Task: estimate the HSE06 result for a vanadium-on-Bi substitution in monoclinic Bi<sub>2</sub>BaB<sub>4</sub>O<sub>10</sub> (space group No. 14) (4e (0.27, 0.65, 0.63)).
Answer: (3-/1-) charge transition level above the VBM 4.14 eV, (3-/1-) charge transition level below the CBM 0.55 eV, (4-/3-) charge transition level above the VBM 4.64 eV and (4-/3-) charge transition level below the CBM 0.06 eV

Q: What does r2SCAN with HSE06 band edges give for a Si-on-Al substitution in monoclinic aluminum niobate (remark: further charges may be stable)?
A: The PL band width W(300 K) for hole capture by the 0 state is 0.67 eV.

Q: What does r2SCAN+rVV10 give for monoclinic GaAg<sub>2</sub>RbCs<sub>2</sub>S<sub>4</sub> (space group No. 14)?
A: The mean atomic volume is 31 Å^3/atom.

Q: What does r2SCAN give for orthorhombic RhPdSi<sub>2</sub> (rhodium palladium silicide) (space group No. 26)?
A: The worst-axis ρ<sub>0λ</sub> is 38.9 ×10⁻¹⁶ Ω m².

Task: estimate the r2SCAN result for BaP2O6 (space group P212121) (at 600 K).
Answer: median speed of the phonons responsible for heat conduction along the easiest heat-flow direction 1.8 km s⁻¹ and median relaxation time τ of the heat carriers in the direction of maximum thermal conductivity 0.67 ps

Q: What does r2SCAN give for orthorhombic Y<sub>2</sub>AlGe (yttrium aluminum germanide) (space group No. 38)?
A: The V<sub>zz</sub>(Al) is 1.56 ×10²¹ V/m², the (V<sub>xx</sub> − V<sub>yy</sub>)/V<sub>zz</sub> at the Al site is 0.62, the magnitude of e²qQ/h at the Al site is 5.54 MHz, the highest nuclear quadrupole resonance frequency of aluminum is 1.56 MHz, the V<sub>zz</sub>(Ge) is -3.27 ×10²¹ V/m² and the (V<sub>xx</sub> − V<sub>yy</sub>)/V<sub>zz</sub> at the Ge site is 0.19.

Task: estimate the r2SCAN result for BaPdIn2 (space group Cmcm).
Answer: Fermi-level density of states 0.43 per eV per atom

Q: What does r2SCAN give for triclinic Pb<sub>2</sub>B<sub>2</sub>O<sub>5</sub> (space group No. 1)?
A: The hull distance is 0.0 meV/atom, the crystal binding energy relative to isolated atoms is 5.64 eV/atom, the crystal density is 7.04 g/cc and the formation energy with SOC is -1.994 eV/atom.

Q: What does r2SCAN give for monoclinic Lu2O3 (space group C2/m)?
A: The highest longitudinal-optic (LO) polar mode frequency is 643 cm^-1.

Task: estimate the r2SCAN result for CdAl4P4Se (space group R3m) (remark: signs depend on the cell's orientation).
Answer: Pockels coefficient r<sub>33</sub> -1.44 pm/V, Pockels coefficient r<sub>22</sub> 0.98 pm/V, Pockels coefficient r<sub>51</sub> 0.79 pm/V and Pockels coefficient r<sub>13</sub> 0.63 pm/V

Task: estimate the r2SCAN result for Ca2OTe (space group P4/nmm).
Answer: one-dimensional rms displacement of Ca atoms at 0 K 0.052 Å, one-dimensional rms displacement of O atoms at 0 K 0.059 Å and one-dimensional rms displacement of Te atoms at 0 K 0.040 Å

Q: What does r2SCAN give for orthorhombic Sc-Ru-In compound Sc<sub>8</sub>Ru<sub>2</sub>In (space group No. 44)?
A: The C11 is 117 GPa, the C12 is 52.7 GPa, the C13 is 63.7 GPa, the C22 is 135 GPa, the C23 is 60.5 GPa and the C33 is 127 GPa.